Calculated properties

Cs2BaSrI6 in P21/c | r2SCAN+rVV10 | unit-cell volume: 970.0 Å³ | number of atoms in the cell: 20
BaPd2P2 in P4/mmm | MACE-MPA-0 (machine-learned potential) | cell volume V: 105.8 Å³ | number of formula units Z: 1
Hg3In2Te6 in C2 | r2SCAN+rVV10 | unit-cell volume: 762.7 Å³ | number of atoms in the cell: 22
Mo2NbS6 in Cm | PBE+D3(BJ) | cell volume V (Z = 2): 311.7 Å³
BeCo2Zr in R-3m | PBE | cell volume (hexagonal axes, Z = 3): 160.1 Å³ | volume per atom: 13.34 Å³
Ta2V3Co in R-3m | r2SCAN+rVV10 | volume of the unit cell (hexagonal axes): 254.9 Å³ | number of atoms in the cell: 18 | volume per atom: 14.16 Å³
GeK2O6Te in R3 | HSE06 | unit-cell volume (hexagonal axes, 30 atoms): 429.0 Å³ | volume per atom: 14.30 Å³
Cu3Pt in Pm-3m | PBE | unit cell volume (Z = 1): 51.89 Å³
CoNiRu2Si8 in P4mm | PBE | unit-cell volume (Z = 1): 169.1 Å³ | volume per atom: 14.09 Å³
CrCsF6KRb in F-43m | PBEsol+U | conventional cell volume (40 atoms): 704.2 Å³
Co3Mo2Ni in P-6m2 | r2SCAN | unit cell volume: 74.90 Å³ | number of atoms in the cell: 6
L12 Pd3Sc in Pm-3m | r2SCAN | cell volume: 63.09 Å³ | number of formula units Z: 1